When Ti3MnSe6 in R-3 is calculated with Boltzmann equation in r²SCAN (remark: without scattering by electrons or spins), the ratio of the best direction's lattice thermal conductivity to the worst's at 300 K by the Boltzmann equation in r2SCAN is 2.04, the lattice thermal conductivity in its worst direction at 300 K by the Boltzmann equation in r2SCAN is 1.54 W/(m K), the mean lattice thermal conductivity at 300 K by the Boltzmann equation in r2SCAN is 2.60 W/(m K) and the mean lattice thermal conductivity in r2SCAN at 300 K in grains of 20 nm is 1.36 W/(m K).
When RhNaS2 in P-3m1 is calculated with SG4, the volume is 17 Å³/atom.
When Sr2PtAu3Zn4 in P-4m2 is calculated with DFT (r2SCAN), the states at Fermi level with spin-orbit coupling is 0.41 per eV per atom.
We ran r²SCAN+U+rVV10 on SnMnLi2Cl8 in P2/m and found that its energy above hull is 49 meV/atom, its density is 2.94 g/cm³ and its formation energy with spin-orbit coupling is -1.539 eV/atom.
We ran DFT (r2SCAN) on ZnThPN in R-3m and found that its electron density of states mass is 0.66 m_e, its effective density of conduction states at 300 K is 1.3e+19 per cm³, its distance to the next conduction band is 0.17 eV, its hole mass is 0.62 m_e, its hole density of states mass is 1.4 m_e and its effective density of valence states at 300 K is 4.1e+19 per cm³.
When Ba2Ge5N8 in Pmn2_1 is calculated with DFT (r2SCAN), the electron mass (along c) is 0.26 m_e, the electron mass (along a) is 0.27 m_e and the electron mass (along b) is 0.39 m_e.
We ran r²SCAN+rVV10 on Be15Pt8Ta6 in Fm-3m (partner: Cu(111)) and found that its work of adhesion to Cu(111) by r2SCAN+rVV10 is 3.68 J/m².
When RhNb3P6O24 in R3 is calculated with DFT (r2SCAN), the energy of formation is -2.5 eV/atom.